DFT results

DFT (LDA) predicts that TaSi5C6 (P3m1) has a conventional cell volume of 129.7 Å³ and a number of atoms in the cell of 12.